- SrZn4 (I4/mmm): r2SCAN+rVV10 conventional cell volume 190.6 Å³, number of formula units Z 2
- RhTi (P-6m2): LAK (remark: doubtful: it relaxed to a cell whose proportions differ from the given one's by over 8%) unit cell volume (Z = 1) 31.94 Å³